* Ca2DyUO6 (R3): DFT-HSE06 (remark: 4f moments left out) magnitude of the largest U magnetic moment within atomic spheres 0.88 μ_B
* Sc3Pd (#71): DFT-r2SCAN real part of the dielectric function at 633 nm -3.4, Im(ε) at 633 nm 15
* Cd3Hg3Se5Te (#156): PET-MAD-S 1.6 (machine-learned potential) lowest optical-branch frequency at the BZ center (negative for an imaginary mode) 15.15 1/cm
* Y3Ir2Zn (#123): DFT-r2SCAN formation enthalpy -0.7 eV/atom
* Rb6BrCl2F3 (#12): r²SCAN+rVV10 mean Rb Bader volume 27.3 Å3, mean Br Bader volume 42.6 Å3, mean Cl Bader volume 37.3 Å3, mean F Bader volume 19.5 Å3
* ZnPS3 on PbI2: r²SCAN+rVV10 binding energy Eb 10.45 meV Å⁻², d_interlayer 3.613 Å, interface dipole Δ -0.003 eV
* YPdPtIn (#187): DFT-r2SCAN free-carrier plasma energy without interband screening 4.77 eV, minimum Drude plasma frequency over polarization directions 3.86 eV, lowest plasmon excitation energy 12.15 eV, plasmonic quality factor −ε1/ε2 at 633 nm 0.43, αs (opaque sample) 38 %, daylight transmission at 10 nm thickness 41 %
* BaAl2HfO6 (R-3): MACE-MPA-0+D3(BJ) (machine-learned potential) second-order elastic constant C44 21.49 GPa, isotropic Poisson ratio (VRH) 0.308, longitudinal sound velocity vl (polycrystalline) 5.571 km s⁻¹, transverse sound velocity vt of the polycrystalline aggregate 2.937 km s⁻¹, elastic-constant Debye temperature TD 401.2 K
* Al5N2As2Sb (#160): mTASK calculated band-gap energy 0.0 eV
* YCuW2O8 (#2), substitutional niobium on the tungsten site (NbW): r²SCAN with HSE06 band edges (remark: further charges may be stable) 300 K emission peak width (FWHM) for capture of a CBM electron by the 0 charge state 0.41 eV
* CaEu(OH)2Cl2 (#156): DFT-r2SCAN m(Eu) 6.70 μ_B
* Ag2Ni2PtO6 (#12): r²SCAN+U intraband plasma frequency 1.59 eV, Fermi-surface rms average of vF 1.87 ×10⁵ m/s, figure of merit ρ0λ 39.3 ×10⁻¹⁶ Ω m², smallest principal plasma frequency 1.44 eV, maximum plasma energy ħω_p 1.68 eV, resistivity–mean free path product along the best axis 34.5 ×10⁻¹⁶ Ω m²
* Sr2Au4ZnGaIn2 (C222): DFT-PBEsol formation enthalpy -0.5 eV/atom
* ZnAlAsSe (#160), selenium vacancy (VSe): DFT-HSE06 (remark: further charges may be stable) charge-state transition level (+2/0) referenced to the VBM 1.03 eV, charge-state transition level (+2/0) under the CBM 1.38 eV, charge-state transition level (0/−2) referenced to the VBM 2.01 eV, charge-state transition level (0/−2) under the CBM 0.40 eV
* HfV2F8 (#12), absolute temperature 300 K: r²SCAN+U lattice thermal conductivity along the a axis 3.8 W m-1 K-1, κ_lat (b axis) 6.1 W m-1 K-1, c-axis phonon thermal conductivity kph 5.0 W m-1 K-1
* Ag2CdSiSe3S (#8): HSE06+SOC undoped Seebeck coefficient at 900 K in the density-of-states scattering model -839 uV/K
* HfAlB4 (#191): DFT-r2SCAN magnetization M 0.0 μB per atom
* LaSb3O9 (#63): DFT-r2SCAN energy separation ΔE to the next valence band 0.00 eV
* Cmcm Fe3Al2Si4(010) on P-3m1 Sb2Te(0001): r²SCAN+rVV10 ideal work of separation 1.54 J m⁻², minimum distance across the interface d_min 2.43 Å, contact potential difference V_CPD -0.37 eV
* chalcopyrite Ga2SbAs: r²SCAN+rVV10 Sb NQCC (absolute value) 10.5 MHz, highest Sb NQR frequency 3.15 MHz, zz component of the As electric-field-gradient tensor in its principal axis system 0.97 ×10²¹ V/m², (Vxx − Vyy)/Vzz at the As site 0.00, As NQCC (absolute value) 7.30 MHz, highest As NQR frequency 3.65 MHz
* Ba2CuAgCd2S5 (#8): DFT-PBEsol longitudinal sound velocity vl (polycrystalline) 3.687 km s⁻¹, transverse sound velocity vt of the polycrystalline aggregate 1.941 km s⁻¹, elastic-constant Debye temperature TD 228.4 K
* La3RhIr (#12): DFT-r2SCAN average La Bader charge 1.21 e, average Rh Bader charge -1.70 e, average Ir Bader charge -1.93 e
* LaPd2Bi (#59): DFT-r2SCAN absorptive part of the interband relative permittivity at 0.5 eV 35, absorptive part of the interband relative permittivity at 0.75 eV 32, absorptive part of the interband relative permittivity at 1 eV 32, absorptive part of the interband relative permittivity at 1.25 eV 26, absorptive part of the interband relative permittivity at 1.5 eV 23, absorptive part of the interband relative permittivity at 2 eV 13
* TbPdTl (#189): DFT-r2SCAN volume-specific absorption cross-section σ_abs/V of a small sphere in H₂O (400–700 nm) 15 μm²/μm³, volume-specific absorption cross-section σ_abs/V of a small sphere in H₂O (700–1350 nm) 6.0 μm²/μm³